Simulation summary

Task: estimate the the study of a defect (r2SCAN+rVV10, against HSE06's band edges) result for interstitial H in CaSnTe2 (calcium tin telluride) (space group R-3m, #166).
Answer: defect formation enthalpy at mid-gap E_F under the growth conditions most favourable to the defect 1.56 eV

Q: What does the study of a defect (r2SCAN+rVV10, against HSE06's band edges) give for interstitial H in ordered AgGa0.75Al0.25Te2 (space group P-4, #81)?
A: The defect formation enthalpy at mid-gap E_F under the growth conditions most favourable to the defect is 1.89 eV.

Q: What does the study of a defect (r2SCAN+rVV10, against HSE06's band edges) give for Zn vacancy in SrZn2As2 (space group P-3m1)?
A: The defect formation enthalpy at mid-gap E_F under the growth conditions most favourable to the defect is 0.54 eV.

Q: What does the study of a defect (r2SCAN+rVV10, against HSE06's band edges) give for interstitial N in In3GaSb4 (space group P-43m)?
A: The defect formation enthalpy at mid-gap E_F under the growth conditions most favourable to the defect is 3.64 eV and the interstitial formation energy at mid-gap (elemental reference) is 2.61 eV.